{"formula": "LuNiP", "sg": "F-43m", "xc": "PBE+U", "cell volume V [Å³]": 197.3, "number of atoms in the cell": 12}
{"formula": "ScYLi2Te4", "sg": "Cmmm, no. 65", "xc": "DFT (r2SCAN)", "cell volume V [Å³]": 433.0, "number of atoms in the cell": 16}
{"formula": "HfTiO4", "sg": "Pmma", "xc": "DFT (r2SCAN)", "volume of the conventional unit cell [Å³]": 151.7, "number of atoms in the cell": 12}
{"formula": "HfSiGe2", "sg": "P-4m2, no. 115", "xc": "DFT (PBEsol)", "unit cell volume [Å³]": 96.86, "number of formula units Z": 1, "volume per atom [Å³]": 24.21}